Computed values

Formula	Symmetry	Theory	Total spin moment per formula unit [μB]
KNaAl2S4	I-4, tetragonal	HSEsol	0.00
GdAgCuI5	C2	r2SCAN meta-GGA	7.00
IrN2 (iridium pernitride)	P2_1/c, monoclinic	r2SCAN meta-GGA	0.00
LiCrO2	P-3m1	r2SCAN+U	0.00